We ran r2SCAN+D3(BJ)-ATM on Fr2PI3Br2 (space group Cm) and found that its heat of formation is -1.21 eV/atom.
We ran rSCAN on K4GaBr5 (space group I4) (remark: doubtful: it includes the strain energy of another functional's geometry) and found that its heat of formation is -1.75 eV/atom.
We ran vdW-DF2 on Ga3In2Bi5 (space group I-4m2) and found that its heat of formation is -0.03 eV/atom.
When CaRh4As2 (space group P42/mnm) is calculated with DFT (r2SCAN), the heat of formation is -0.69 eV/atom.
We ran DFT (r2SCAN) on BaNbSb2 (space group R-3m) and found that its heat of formation is -0.53 eV/atom.
Experiment gives Ta2O5 (phase not stated) a formation enthalpy of -489 kcal/mol (298 K). When B-Ta2O5 is calculated with WC (remark: doubtful: it includes the strain energy of another functional's geometry), the heat of formation is -2.89 eV/atom.
We ran HSEsol on CrVO4-type InPO4 (space group Cmcm) and found that its heat of formation is -2.21 eV/atom.
We ran PET-OMat-S (machine-learned potential) on AuCd-type NbPt and found that its heat of formation is -0.63 eV/atom.
When BaSr2Zn9 (space group R-3m) is calculated with DFT (r2SCAN), the heat of formation is -0.18 eV/atom.
We ran DFT (r2SCAN) on Ru4Rh5 (space group I4/mmm) and found that its heat of formation is 0.02 eV/atom.
When Cs2HfF6 (space group P-3m1) is calculated with r2SCAN+rVV10, the heat of formation is -3.76 eV/atom.
When MgYCuAsP (space group P3m1) (1 + 1 superlattice) is calculated with DFT (PBEsol), the heat of formation is -0.87 eV/atom.
When RhNiZn2 (space group Fm-3m) is calculated with DFT (r2SCAN), the heat of formation is -0.37 eV/atom.
We ran r2SCAN+rVV10 on CsPt3CdIn4 (space group P-4m2) and found that its heat of formation is -0.45 eV/atom.
We ran DFT (r2SCAN) on Cs2Na(NH2)3 (space group P42/m) and found that its heat of formation is -0.41 eV/atom.
We ran SevenNet-0 (machine-learned potential) on TaW6Co (space group P4/mmm) and found that its heat of formation is -0.07 eV/atom.
We ran DFT (r2SCAN) on In2Se2TeS (space group Cm) (1 + 1 superlattice) and found that its heat of formation is -0.46 eV/atom.
We ran DFT (r2SCAN) on CuNiS2 (space group Pmn21) and found that its heat of formation is -0.38 eV/atom.
When Na2MgTl (space group P63/mmc) is calculated with DFT (r2SCAN), the heat of formation is -0.07 eV/atom.
We ran DFT (r2SCAN) on PrCuGa2 (space group Cmmm) and found that its heat of formation is -0.58 eV/atom.
When Cs2Cr3Te4 (space group C2/c) is calculated with DFT (r2SCAN), the heat of formation is -0.70 eV/atom.
We ran DFT (r2SCAN) on Tb3Ni4Si4 (space group Immm) and found that its heat of formation is -0.86 eV/atom.
When BaSrAuBi (space group F-43m) is calculated with DFT (PBEsol), the heat of formation is -0.85 eV/atom.
When La6Co13Sn (space group I4/mcm) is calculated with DFT (r2SCAN), the heat of formation is -0.13 eV/atom.